Calculations on S vacancy in Sb2As2OSe2S3 (space group P21) with the study of a defect in HSE06 (with r2SCAN+rVV10's lattice and size correction) yield a defect's donor level by HSE06, below the conduction-band bottom of 1.90 eV and a distance of the anion vacancy's deepest level from a band edge, by HSE06 of 0.78 eV.
Calculations on the Ga_{Sn} defect in SnGe₄O₉ (space group C2) with the study of a defect in HSE06 (with r2SCAN's lattice and size correction) yield a defect's donor level by HSE06, below the conduction-band bottom of 2.71 eV, a defect's acceptor level by HSE06, above the valence-band top of 2.17 eV and a defect's deepest level by HSE06, from the nearer band edge of 2.17 eV.